| Formula | Space group | Case | Method | Result |
|---|---|---|---|---|
| Al1 Ru2 Ta1 | #123 | - | AM05 | enthalpy of formation -0.64 eV/atom |
| As2 Au3 Ca3 In1 | #189 | - | DFT-r2SCAN | theoretical density 8.28 g/cm³; atomisation energy per atom 3.62 eV/atom; density of states at the Fermi energy 0.212 per eV per atom |
| GaIrSe | P21/c | no spin | r2SCAN+rVV10 | theoretical density 10.86 g/cm³; atomisation energy per atom 4.85 eV/atom |
| La1 Os2 Si2 | #139 | - | r2SCAN, from the Fermi surface | ⟨ω_p⟩ 4.23 eV |
| A15 Mo3Ge | - | - | DFT-PBEsol | V/N 14.7 A^3/atom |
| Ba1 Cd2 Zn2 | #139 | - | DFT-r2SCAN | theoretical band gap E_g 0.00 eV |
| gamma-indium monoselenide | #160 | uniaxially strained by -3% along [0001], zero transverse strain | SevenNet-0+D3(BJ) (machine-learned potential) | lowest optical phonon frequency at Γ (imaginary shown as negative) 21.67 cm⁻¹ |
| cubic Laves phase CaAl2 | - | - | DFT-r2SCAN | color coordinate difference a* − b* 17 |